At the HSE06 level, In on Ti's site in amorphous SrTiO3 (mean over sites) (remark: this method failed its lab check; a learned potential made the glass; only 3 of 6 sites gave a value) shows a Hubbard correlation energy U_eff of the center with charge -2 of -1.10 eV.